Formula; Symmetry; System; Method; μe (AMSET, 600 K) [cm² V⁻¹ s⁻¹]; Electron mobility μe at 600 K along the second-highest-mobility axis (AMSET) [cm² V⁻¹ s⁻¹]; Fröhlich scattering fraction for electrons in the impurity-free crystal at 600 K [%]; Intrinsic electron–polar-phonon scattering rate at 600 K [per ps]; AMSET-calculated mobility at 600 K for an electron concentration of 10¹⁹ cm⁻³ [cm² V⁻¹ s⁻¹]; Electrical conductivity at an electron concentration of 10¹⁹ cm⁻³ and 600 K (AMSET) [S/cm]
MgCdSn2P4; I-4; temperature: 600, bands: hse06, carriers: electrons, doping: 19; AMSET without the carriers' screening of phonons (r²SCAN's bands fitted to HSE06's, with spin-orbit coupling); 413; 414; 94; 25.5; 221; 354